Al4CoO7 (No. 15)
functional: PBE+U
remark: another spin order may be lower
net moment: 3.0 μB/formula unit